Calculated properties

r2SCAN predicts that Cs$_{3}$LiF$_{4}$ (C2/m) has an energy above hull (E$_{hull}$) of 12 meV per atom, an energy of cohesion of 3.82 eV per atom and a calculated density of 4.50 g/cm³.
r²SCAN+rVV10 predicts that AlSn$_{4}$Se$_{6}$ (P1) has an energy above hull (E$_{hull}$) of 100 meV per atom, an energy of cohesion of 3.57 eV per atom, a calculated density of 4.81 g/cm³ and a ΔE$_{f}$ with SOC of -0.486 eV per atom.
r2SCAN gives CuMoO$_{4}$-III (P$\bar{1}$) an energy above hull (E$_{hull}$) of 0.0 meV per atom, an energy of cohesion of 5.13 eV per atom and a calculated density of 5.56 g/cm³.
r2SCAN gives Ra2PbCeO6 (R-3, #148) an energy above hull (E$_{hull}$) of 0.0 meV per atom, an energy of cohesion of 5.32 eV per atom, a calculated density of 8.75 g/cm³ and a ΔE$_{f}$ with SOC of -2.620 eV per atom.
r2SCAN predicts that Ba$_{2}$Sr(AsO$_{4}$)$_{2}$ (R$\bar{3}$m) has an energy above hull (E$_{hull}$) of 9 meV per atom, an energy of cohesion of 5.15 eV per atom and a calculated density of 5.35 g/cm³.
r2SCAN predicts that Ca$_{7}$Mg$_{2}$N$_{6}$ (C2/m) has an energy above hull (E$_{hull}$) of 81 meV per atom, an energy of cohesion of 4.00 eV per atom and a calculated density of 2.82 g/cm³.
r²SCAN+rVV10 predicts that RbAuThTe$_{3}$ (Cmcm) has an energy above hull (E$_{hull}$) of 0.0 meV per atom, an energy of cohesion of 4.24 eV per atom, a calculated density of 7.23 g/cm³ and a ΔE$_{f}$ with SOC of -1.153 eV per atom.
r2SCAN gives NaGdSiS$_{4}$ (P2$_{1}$) an energy above hull (E$_{hull}$) of 0.0 meV per atom, an energy of cohesion of 4.63 eV per atom and a calculated density of 3.49 g/cm³.
r2SCAN predicts that GaSbO$_{4}$ (P2$_{1}$/c) has an energy above hull (E$_{hull}$) of 0.0 meV per atom, an energy of cohesion of 4.59 eV per atom, a calculated density of 6.54 g/cm³ and a ΔE$_{f}$ with SOC of -1.788 eV per atom. Measurements on GaSbO4 (rutile, P42/mnm) find a density of 6.54 g/cm³.
r2SCAN predicts that Cd$_{2}$Si$_{2}$AsP$_{3}$ (C2) has an energy above hull (E$_{hull}$) of 3 meV per atom, an energy of cohesion of 3.33 eV per atom and a calculated density of 4.26 g/cm³.
r²SCAN+rVV10 predicts that C$_{2}$H$_{10}$BGa (P2$_{1}$2$_{1}$2$_{1}$) has an energy above hull (E$_{hull}$) of 92 meV per atom, an energy of cohesion of 3.55 eV per atom and a calculated density of 1.53 g/cm³.
r2SCAN gives SrCu3O4 (Cmmm) an energy above hull (E$_{hull}$) of 27 meV per atom, an energy of cohesion of 4.43 eV per atom and a calculated density of 5.35 g/cm³.
r²SCAN+rVV10 predicts that AlTe (R$\bar{3}$m) has an energy above hull (E$_{hull}$) of 4 meV per atom, an energy of cohesion of 3.56 eV per atom, a calculated density of 4.09 g/cm³ and a ΔE$_{f}$ with SOC of -0.429 eV per atom.
r²SCAN+rVV10 gives RbGaHfBr$_{6}$ (P$\bar{3}$1c) an energy above hull (E$_{hull}$) of 72 meV per atom, an energy of cohesion of 3.59 eV per atom, a calculated density of 4.12 g/cm³ and a ΔE$_{f}$ with SOC of -1.431 eV per atom.
r2SCAN gives La(SeO$_{3}$)F (P2$_{1}$/c) an energy above hull (E$_{hull}$) of 4 meV per atom, an energy of cohesion of 5.23 eV per atom and a calculated density of 5.19 g/cm³.
r²SCAN+U gives K$_{2}$MnPO$_{3}$F$_{4}$ (P2$_{1}$/c) an energy above hull (E$_{hull}$) of 0.0 meV per atom and a calculated density of 2.80 g/cm³.
r2SCAN gives Li3SmTb2S6 (C2/m) (remark: 4f levels left out) an energy above hull (E$_{hull}$) of 1 meV per atom and a calculated density of 4.51 g/cm³.
r²SCAN+rVV10 gives C$_{18}$H$_{12}$Lu$_{2}$O$_{14}$ (P$\bar{1}$) an energy above hull (E$_{hull}$) of 130 meV per atom, an energy of cohesion of 5.67 eV per atom and a calculated density of 2.80 g/cm³.
r²SCAN+rVV10 predicts that Na$_{3}$PmTb$_{2}$Te$_{6}$ (C2/m) (remark: 4f levels left out) has an energy above hull (E$_{hull}$) of 1 meV per atom, a calculated density of 5.68 g/cm³ and a ΔE$_{f}$ with SOC of -1.562 eV per atom.
r2SCAN gives KCuFeS$_{2}$ (I$\bar{4}$m2) an energy above hull (E$_{hull}$) of 50 meV per atom, an energy of cohesion of 3.85 eV per atom and a calculated density of 3.73 g/cm³.
r²SCAN+U gives BaMnFeF$_{7}$ (P2$_{1}$/c) an energy above hull (E$_{hull}$) of 0.0 meV per atom and a calculated density of 4.58 g/cm³.
r²SCAN+U gives CaFe$_{3}$(CO$_{3}$)$_{4}$ (R3) an energy above hull (E$_{hull}$) of 18 meV per atom and a calculated density of 3.50 g/cm³.
r²SCAN+U predicts that LiPuO$_{2}$(PO$_{4}$) (P$\bar{1}$) has an energy above hull (E$_{hull}$) of 17 meV per atom and a calculated density of 5.29 g/cm³.
r²SCAN+rVV10 predicts that KTl$_{3}$Cl$_{4}$ (Cmmm) has an energy above hull (E$_{hull}$) of 29 meV per atom, an energy of cohesion of 3.11 eV per atom, a calculated density of 5.19 g/cm³ and a ΔE$_{f}$ with SOC of -1.387 eV per atom.